Calculated properties

Crystal	Space group	System	Method	Result
Sr2Ca2Sb2O	I4/mmm, no. 139	-	HSE	calculated band gap 1.43 eV
Li2PtH6	Fm-3m, no. 225	+3.6% biaxial strain in the (001) plane	r²SCAN	energy relative to the unstrained cell 4.387 meV/atom; mean in-plane stress, positive in tension 2.221 GPa
Ni2ScGeO6	P1, no. 1	-	r2SCAN+U	largest spin moment within a sphere 1.63 μB
LiO	C2/m, no. 12	-3.6% uniaxial strain along [010]	r²SCAN	mean lattice thermal conductivity at 300 K 12.37 W/(m K); mean lattice thermal conductivity at 300 K with a single isotope of each element 12.48 W/(m K)
TaNiGa	F-43m, no. 216	-	r2SCAN with spin–orbit coupling	r2SCAN gap with the coupling 0.37 eV
CrMnB3	Cmcm, no. 63	-	r²SCAN	largest spin moment within a sphere 2.33 μB
Rb2CeMnO4	P2/m, no. 10	-	r2SCAN+U	largest atomic moment 4.31 μB; magnetisation 0.00 T; lead of parallel spins over the best other order -1 meV per magnetic atom
MgTi2CoIr2Ga2	P-4m2, no. 115	-	r²SCAN	quadrupole coupling size (Ti) 5.70 MHz; highest NQR line (Ti) 1.15 MHz; field gradient Vzz (Co) 1.21 ×10²¹ V/m²; field gradient's asymmetry (Co) 0.00; quadrupole coupling size (Co) 12.3 MHz; highest NQR line (Co) 2.64 MHz
SrCaNF	R3m, no. 160	-	r²SCAN	elastic constant (C11) 135 GPa; elastic constant (C12) 46.0 GPa; elastic constant (C13) 17.4 GPa; elastic constant (C33) 138 GPa; elastic constant (C44) 5.4 GPa; elastic constant (C14) 1.4 GPa
ZrNb	P4/nmm, no. 129	-	r²SCAN	electrons per atom (filled shells, Zr 4d) 3.1; band centre from the Fermi level (filled shells, Zr 4d) -1.40 eV; electrons per atom (filled shells, Nb 4d) 4.3; band centre from the Fermi level (filled shells, Nb 4d) -1.64 eV
Rh5Si3	Pbam, no. 55	-	r²SCAN	shear modulus 82 GPa; Young's modulus 217 GPa
CsZn2Br5	P2_1/m, no. 11	-	r2SCAN+rVV10 shifted to the HSE06 gap	refractive index at 589 nm (along b) 1.84; refractive index at 589 nm (along c) 1.88; refractive index at 589 nm (perpendicular to the bc plane) 1.91